Calculations on HfMoCN (#156) with r2SCAN+D3(BJ)-ATM yield a volume of the conventional unit cell of 44.36 Å³ and a number of atoms in the cell of 4.
With PET-OMat-S+D3(BJ) (machine-learned potential), we obtain for In4GaP3Sb2 (Cm) a volume of the conventional unit cell (20 atoms) of 554.5 Å³.